| crystal | space group | method | VB1–VB2 splitting [eV] |
|---|---|---|---|
| K2GeSe2S | No. 2 | r2SCAN+rVV10 | 0.00 |
| calcium magnesium tungsten nitride (Ca2MgWN4) | No. 31 | r2SCAN | 0.00 |
| Cs2SiO4H2 | No. 2 | r2SCAN | 0.02 |
| SrTeSe3 | Pnma | r2SCAN+rVV10 | 0.02 |
| calcium tin oxide (CaSn2O4) | No. 74 | r2SCAN | 0.65 |
| barium actinium neptunium oxide (BaAcNpO6) | No. 163 | r2SCAN | 0.13 |
| sodium bismuth oxide (NaBiO2) | No. 15 | r2SCAN | 0.65 |